[DFT-r2SCAN] AlNi6Sc5 in Immm: absorptive part of the interband relative permittivity at 3 eV = 13, absorptive part of the interband relative permittivity at 5 eV = 12
[DFT-r2SCAN] ZrNb2Sb in Cmcm: absorptive part of the interband relative permittivity at 0.5 eV = 73, absorptive part of the interband relative permittivity at 0.75 eV = 49, absorptive part of the interband relative permittivity at 1 eV = 36, absorptive part of the interband relative permittivity at 1.25 eV = 32, absorptive part of the interband relative permittivity at 1.5 eV = 27, absorptive part of the interband relative permittivity at 2 eV = 21
[r2SCAN+rVV10] V3RbSb5 in P6/mmm: absorptive part of the interband relative permittivity at 0.5 eV = 20, absorptive part of the interband relative permittivity at 0.75 eV = 22, absorptive part of the interband relative permittivity at 1 eV = 21, absorptive part of the interband relative permittivity at 1.25 eV = 13, absorptive part of the interband relative permittivity at 1.5 eV = 11, absorptive part of the interband relative permittivity at 2 eV = 12
[DFT-r2SCAN] CuNiCo2N in P4/mmm: absorptive part of the interband relative permittivity at 0.5 eV = 27, absorptive part of the interband relative permittivity at 0.75 eV = 26, absorptive part of the interband relative permittivity at 1 eV = 28, absorptive part of the interband relative permittivity at 1.25 eV = 22, absorptive part of the interband relative permittivity at 1.5 eV = 21, absorptive part of the interband relative permittivity at 2 eV = 16
[DFT-r2SCAN] Pd3Zr2Ca in P4/mmm: absorptive part of the interband relative permittivity at 3 eV = 7.7, absorptive part of the interband relative permittivity at 5 eV = 10
[DFT-r2SCAN] Pd4Te in P-421c: absorptive part of the interband relative permittivity at 3 eV = 11, absorptive part of the interband relative permittivity at 5 eV = 6.6
[DFT-r2SCAN] Zr2Ba2O5 in Imma: absorptive part of the interband relative permittivity at 3 eV = 1.5, absorptive part of the interband relative permittivity at 5 eV = 3.1
[DFT-r2SCAN] Mg5Sc in C2/m: absorptive part of the interband relative permittivity at 3 eV = 7.8, absorptive part of the interband relative permittivity at 5 eV = 1.9
[DFT-r2SCAN] AlCuCoZr in F-43m: absorptive part of the interband relative permittivity at 0.5 eV = 47, absorptive part of the interband relative permittivity at 0.75 eV = 47, absorptive part of the interband relative permittivity at 1 eV = 45, absorptive part of the interband relative permittivity at 1.25 eV = 46, absorptive part of the interband relative permittivity at 1.5 eV = 19, absorptive part of the interband relative permittivity at 2 eV = 15
[DFT-r2SCAN] PrZnGa in P63/mmc: absorptive part of the interband relative permittivity at 0.5 eV = 103, absorptive part of the interband relative permittivity at 0.75 eV = 30, absorptive part of the interband relative permittivity at 1 eV = 23, absorptive part of the interband relative permittivity at 1.25 eV = 24, absorptive part of the interband relative permittivity at 1.5 eV = 19, absorptive part of the interband relative permittivity at 2 eV = 13
[DFT-r2SCAN] AlGa4Ca in P6/mmm: absorptive part of the interband relative permittivity at 0.5 eV = 87, absorptive part of the interband relative permittivity at 0.75 eV = 41, absorptive part of the interband relative permittivity at 1 eV = 42, absorptive part of the interband relative permittivity at 1.25 eV = 44, absorptive part of the interband relative permittivity at 1.5 eV = 30, absorptive part of the interband relative permittivity at 2 eV = 32
[DFT-r2SCAN] YNiB4 in Pbam: absorptive part of the interband relative permittivity at 0.5 eV = 51, absorptive part of the interband relative permittivity at 0.75 eV = 40, absorptive part of the interband relative permittivity at 1 eV = 23, absorptive part of the interband relative permittivity at 1.25 eV = 17, absorptive part of the interband relative permittivity at 1.5 eV = 12, absorptive part of the interband relative permittivity at 2 eV = 12
[DFT-r2SCAN] PtPd6Sr3B2 in R-3m: absorptive part of the interband relative permittivity at 0.5 eV = 58, absorptive part of the interband relative permittivity at 0.75 eV = 50, absorptive part of the interband relative permittivity at 1 eV = 30, absorptive part of the interband relative permittivity at 1.25 eV = 33, absorptive part of the interband relative permittivity at 1.5 eV = 21, absorptive part of the interband relative permittivity at 2 eV = 15
[DFT-r2SCAN] Nb2Fe3Ga in P63/mmc: absorptive part of the interband relative permittivity at 3 eV = 17, absorptive part of the interband relative permittivity at 5 eV = 9.0
[DFT-r2SCAN] Pd9Ta2Mg in P4/mmm: absorptive part of the interband relative permittivity at 3 eV = 22, absorptive part of the interband relative permittivity at 5 eV = 7.0
[DFT-r2SCAN] AlPd4La2Si3 in P-4m2: absorptive part of the interband relative permittivity at 3 eV = 7.6, absorptive part of the interband relative permittivity at 5 eV = 7.3
[DFT-r2SCAN] orthorhombic dimolybdenum carbide: absorptive part of the interband relative permittivity at 3 eV = 18, absorptive part of the interband relative permittivity at 5 eV = 11
[DFT-r2SCAN] Sc5CSe4 in I4/mmm: absorptive part of the interband relative permittivity at 3 eV = 5.0, absorptive part of the interband relative permittivity at 5 eV = 7.8
[DFT-r2SCAN] Ta2TiB6 in P6/mmm: absorptive part of the interband relative permittivity at 0.5 eV = 43, absorptive part of the interband relative permittivity at 0.75 eV = 35, absorptive part of the interband relative permittivity at 1 eV = 25, absorptive part of the interband relative permittivity at 1.25 eV = 21, absorptive part of the interband relative permittivity at 1.5 eV = 18, absorptive part of the interband relative permittivity at 2 eV = 16
[DFT-r2SCAN] Sc3TiP4 in Cmmm: absorptive part of the interband relative permittivity at 0.5 eV = 9.2, absorptive part of the interband relative permittivity at 0.75 eV = 11, absorptive part of the interband relative permittivity at 1 eV = 11, absorptive part of the interband relative permittivity at 1.25 eV = 11, absorptive part of the interband relative permittivity at 1.5 eV = 12, absorptive part of the interband relative permittivity at 2 eV = 13
[DFT-r2SCAN] Nb3S4 in P63/m: absorptive part of the interband relative permittivity at 0.5 eV = 20, absorptive part of the interband relative permittivity at 0.75 eV = 6.6, absorptive part of the interband relative permittivity at 1 eV = 4.4, absorptive part of the interband relative permittivity at 1.25 eV = 16, absorptive part of the interband relative permittivity at 1.5 eV = 18, absorptive part of the interband relative permittivity at 2 eV = 11
[DFT-r2SCAN] Al4Ga in I4/mmm: absorptive part of the interband relative permittivity at 0.5 eV = 213, absorptive part of the interband relative permittivity at 0.75 eV = 68, absorptive part of the interband relative permittivity at 1 eV = 32, absorptive part of the interband relative permittivity at 1.25 eV = 22, absorptive part of the interband relative permittivity at 1.5 eV = 43, absorptive part of the interband relative permittivity at 2 eV = 29
[DFT-r2SCAN] Al3RuY3Si2 in P-62m: absorptive part of the interband relative permittivity at 0.5 eV = 16, absorptive part of the interband relative permittivity at 0.75 eV = 20, absorptive part of the interband relative permittivity at 1 eV = 19, absorptive part of the interband relative permittivity at 1.25 eV = 22, absorptive part of the interband relative permittivity at 1.5 eV = 20, absorptive part of the interband relative permittivity at 2 eV = 17
[DFT-r2SCAN] ZnNb4C2As in P-6m2: absorptive part of the interband relative permittivity at 3 eV = 18, absorptive part of the interband relative permittivity at 5 eV = 9.6
[DFT-r2SCAN] Zn2Rh7Y3 in R-3m: absorptive part of the interband relative permittivity at 3 eV = 14, absorptive part of the interband relative permittivity at 5 eV = 6.6
[DFT-r2SCAN] Pt3PrB in P4mm: absorptive part of the interband relative permittivity at 3 eV = 18, absorptive part of the interband relative permittivity at 5 eV = 6.8
[DFT-r2SCAN] Zn5Au4Ag in P4/mmm: absorptive part of the interband relative permittivity at 3 eV = 10, absorptive part of the interband relative permittivity at 5 eV = 3.3
[r2SCAN+rVV10] ScCa4Se5 in I4/mmm: absorptive part of the interband relative permittivity at 0.5 eV = 0.04, absorptive part of the interband relative permittivity at 0.75 eV = 10, absorptive part of the interband relative permittivity at 1 eV = 4.6, absorptive part of the interband relative permittivity at 1.25 eV = 2.0, absorptive part of the interband relative permittivity at 1.5 eV = 0.79, absorptive part of the interband relative permittivity at 2 eV = 0.42
[DFT-r2SCAN] Cu6GaAl in Pmm2: absorptive part of the interband relative permittivity at 0.5 eV = 40, absorptive part of the interband relative permittivity at 0.75 eV = 30, absorptive part of the interband relative permittivity at 1 eV = 24, absorptive part of the interband relative permittivity at 1.25 eV = 12, absorptive part of the interband relative permittivity at 1.5 eV = 7.1, absorptive part of the interband relative permittivity at 2 eV = 4.0
[r2SCAN+rVV10] Bi4La8AsTe3 in R-3m: absorptive part of the interband relative permittivity at 0.5 eV = 3.4, absorptive part of the interband relative permittivity at 0.75 eV = 1.3, absorptive part of the interband relative permittivity at 1 eV = 0.77, absorptive part of the interband relative permittivity at 1.25 eV = 1.1, absorptive part of the interband relative permittivity at 1.5 eV = 4.4, absorptive part of the interband relative permittivity at 2 eV = 7.0
[DFT-r2SCAN] Ga3Pt4MgSr2 in P-4m2: absorptive part of the interband relative permittivity at 3 eV = 7.7, absorptive part of the interband relative permittivity at 5 eV = 5.3
[DFT-r2SCAN] Ru2TaY in P4/mmm: absorptive part of the interband relative permittivity at 0.5 eV = 44, absorptive part of the interband relative permittivity at 0.75 eV = 40, absorptive part of the interband relative permittivity at 1 eV = 29, absorptive part of the interband relative permittivity at 1.25 eV = 26, absorptive part of the interband relative permittivity at 1.5 eV = 23, absorptive part of the interband relative permittivity at 2 eV = 22